First-principles data

HfGe2N4 in P-3m1
functional: r²SCAN
cell volume (Z = 1): 84.91 Å³

HfTaTi6Si8 in Pmm2
functional: PBE
cell volume (Z = 1): 243.9 Å³

Mg5Ag3 in Cmmm
functional: PBEsol
cell volume: 296.6 Å³
number of formula units Z: 2

SrTiIrIn in F-43m
functional: r²SCAN
cell volume: 315.6 Å³
number of formula units Z: 4

TiCo3Ga4 in P4/mmm
functional: MACE-MPA-0 (machine-learned potential)
cell volume (8 atoms): 103.3 Å³

(H3O)8NiSn3Cl24·32H2O in P-1
functional: r²SCAN+rVV10
cell volume: 1696 Å³
number of formula units Z: 1
volume per atom: 10.87 Å³

Zr3TiN4 in Pmm2
functional: SevenNet-0 (machine-learned potential)
cell volume: 93.38 Å³
number of atoms in the cell: 8
volume per atom: 11.67 Å³

YCrN2 in Pnma
functional: r²SCAN
cell volume: 184.3 Å³
number of formula units Z: 4
volume per atom: 11.52 Å³

CoAl5 in P2/m
functional: PBE
cell volume (Z = 1): 88.01 Å³
volume per atom: 14.67 Å³

WSe2 in P21/m
functional: rev-vdW-DF2
cell volume (6 atoms): 130.2 Å³

Sc2CO in C2/c
functional: r²SCAN
cell volume (32 atoms): 381.8 Å³

Mn3Fe4 in C2/m
functional: PBEsol
cell volume (Z = 2): 149.6 Å³

TiNi4S4 in I-42m
functional: AM05
cell volume (Z = 2): 272.9 Å³

SrCuPb in P63/mmc
functional: PET-MAD-S 1.6 (machine-learned potential)
cell volume (6 atoms): 165.7 Å³

AgCd in P4/mmm
functional: PET-OMat-S (machine-learned potential)
remark: doubtful: it relaxed to a cell whose proportions differ from the given one's by over 8%
cell volume: 38.93 Å³
number of formula units Z: 1

BeInAlS4 in I-4
functional: r²SCAN
cell volume: 293.7 Å³
number of formula units Z: 2